DFT results

Ba2Zr7O16 (R-3, #148), Zr(Ba) | r2SCAN with HSE06 band edges (remark: further charges may be stable) | photoluminescence linewidth at room temperature for recombination of a valence-band hole with the defect in charge state +1: 0.64 eV
indium gallium zinc oxide (ZnInGaO4) (R3m, #160), Rh(In) | HSE06 hybrid DFT | PL FWHM (300 K, electron capture, initial charge +1): 0.56 eV
strontium yttrium oxide (SrY2O4) (Fd-3m, #227), N(O) | r2SCAN with HSE06 band edges | PL FWHM (300 K, electron capture, initial charge 0): 0.61 eV
magnesium thioaluminate (MgAl2S4) (R-3m, #166), Mg(Al) | r2SCAN+rVV10 with HSE06 band edges (remark: further charges may be stable) | PL FWHM (300 K, electron capture, initial charge 0): 0.43 eV
Li4Ca2MgSi2N6 (C2/m, #12), Al(Si) | r2SCAN with HSE06 band edges (remark: further charges may be stable) | PL FWHM (300 K, electron capture, initial charge 0): 0.59 eV
boron nitride (BN) (F-43m, #216), N(i) | DD-RSH-CAM | PL FWHM (300 K, electron capture, initial charge 0): 0.80 eV
lutetium niobate (LuNbO4) (P2/c, #13), Nb(Lu) | r2SCAN with HSE06 band edges | photoluminescence linewidth at room temperature for recombination of a valence-band hole with the defect in charge state +1: 0.58 eV
smithsonite (ZnCO3) (R-3c), interstitial Zn | r2SCAN with HSE06 band edges (remark: further charges may be stable) | photoluminescence linewidth at room temperature for recombination of a valence-band hole with the defect in charge state +1: 0.81 eV
Mg4CdS5 (I-4m2, #119), N(S), Wyckoff position 4f (0, 0.5, 0.65) | r2SCAN with HSE06 band edges (remark: further charges may be stable) | PL FWHM (300 K, electron capture, initial charge 0): 0.52 eV
neodymium gallium borate (NdGa3(BO3)4) (R32, #155), Co(Ga) | r2SCAN with HSE06 band edges | PL FWHM (300 K, electron capture, initial charge +1): 0.70 eV
rutile (titania), C(i) | r2SCAN with HSE06 band edges | photoluminescence linewidth at room temperature for recombination of a valence-band hole with the defect in charge state +3: 0.63 eV
alpha-ZrP (Zr(HPO4)2·H2O), V(H), crystallographic site 4e, x/a = 0.31, y/b = 0.72, z/c = 0.83 | r2SCAN+rVV10 with HSE06 band edges (remark: further charges may be stable; The perfect crystal gains by a distortion that a defect or a carrier set off in another calculation, so it is probably unstable at 0 K, and these numbers are for the undistorted form) | PL FWHM (300 K, electron capture, initial charge 0): 1.26 eV
KZn4P3 (R-3m, #166), P(Zn), Wyckoff 6c, x = 0, y = 0, z = 0.41 | r2SCAN with HSE06 band edges (remark: further charges may be stable) | PL FWHM (300 K, electron capture, initial charge +3): 0.34 eV
gallium(II) sulfide (GaS) (P-6m2, #187), N(S), 2i site at (2/3, 1/3, 0.15) | r2SCAN+rVV10 with HSE06 band edges | PL FWHM (300 K, electron capture, initial charge 0): 0.28 eV
rutile SnO2 (P42/mnm), Cr on Sn's site | r2SCAN with HSE06 band edges | PL FWHM (300 K, electron capture, initial charge +1): 0.58 eV
CaTi2O5 (Pbam, #55), Li(Ca) | r2SCAN with HSE06 band edges (remark: further charges may be stable) | PL FWHM (300 K, electron capture, initial charge 0): 0.82 eV
Mg2(SeO3)F2 (Pnma, #62), N(O), Wyckoff 4c, x = 0.16, y = 0.25, z = 0.1 | r2SCAN with HSE06 band edges | PL FWHM (300 K, electron capture, initial charge 0): 0.66 eV
o-hafnia (Pca21, #29), C(i) | HSE06 hybrid DFT (remark: further charges may be stable) | photoluminescence linewidth at room temperature for recombination of a valence-band hole with the defect in charge state +1: 0.94 eV
HgZn2S3 (Fdd2, #43), S(Zn), Wyckoff site 8a, x = 0, y = 0, z = 1.0 | r2SCAN with HSE06 band edges | PL FWHM (300 K, electron capture, initial charge +1): 0.38 eV
CaNb2O4 (Pbcm, #57), S(O), Wyckoff position 4d (0.49, 0.64, 0.25) | HSE06 hybrid DFT | photoluminescence linewidth at room temperature for recombination of a valence-band hole with the defect in charge state -1: 0.30 eV
GaAlTe3 (Cc, #9), Te(Ga) | r2SCAN+rVV10 with HSE06 band edges | PL FWHM (300 K, electron capture, initial charge 0): 0.33 eV
silver aluminum oxide (AgAlO2) (Pna21, #33), N(O), Wyckoff site 4a, x = 0.12, y = 0.17, z = 0.44 | r2SCAN with HSE06 band edges | photoluminescence linewidth at room temperature for recombination of a valence-band hole with the defect in charge state -1: 0.44 eV
barium copper sulfur fluoride (BaCuSF) (P4/nmm, #129), Mn(Cu) | r2SCAN with HSE06 band edges | photoluminescence linewidth at room temperature for recombination of a valence-band hole with the defect in charge state 0: 0.35 eV
SrSnV2O8 (C2/c, #15), La(Sr) | r2SCAN with HSE06 band edges (remark: further charges may be stable) | photoluminescence linewidth at room temperature for recombination of a valence-band hole with the defect in charge state 0: 0.70 eV
scheelite-type dysprosium niobate, Zr(Dy) | r2SCAN with HSE06 band edges (remark: further charges may be stable) | photoluminescence linewidth at room temperature for recombination of a valence-band hole with the defect in charge state 0: 0.65 eV
BaCl2·H2O (Pnma, #62), N(O) | r2SCAN with HSE06 band edges | PL FWHM (300 K, electron capture, initial charge 0): 0.69 eV
strontium magnesium molybdate (Sr2MgMoO6) (I4/m, #87), Mn(Mg) | r2SCAN with HSE06 band edges | PL FWHM (300 K, electron capture, initial charge +3): 0.48 eV
AgZn2InTe4 (I-42m, #121), Sn(In) | r2SCAN+rVV10 with HSE06 band edges | photoluminescence linewidth at room temperature for recombination of a valence-band hole with the defect in charge state 0: 0.26 eV
SrSc2(SeO3)4 (P-1, #2), H(i) | r2SCAN with HSE06 band edges | photoluminescence linewidth at room temperature for recombination of a valence-band hole with the defect in charge state -1: 0.73 eV
zinc blende cadmium selenide (F-43m, #216), Se(Cd) | r2SCAN+rVV10 with HSE06 band edges | PL FWHM (300 K, electron capture, initial charge +1): 0.37 eV
In2Se2S (I41md, #109), Se(In) | r2SCAN+rVV10 with HSE06 band edges (remark: further charges may be stable) | PL FWHM (300 K, electron capture, initial charge 0): 0.48 eV
BaLa2PtO5 (P4/mbm, #127), V(Ba) | r2SCAN with HSE06 band edges (remark: further charges may be stable) | PL FWHM (300 K, electron capture, initial charge -1): 0.52 eV